Computed values

AlBiSr₂Se₅ (space group Cmc2₁) | r²SCAN+rVV10 (remark: without LO-TO splitting) | top optical phonon: 410 cm⁻¹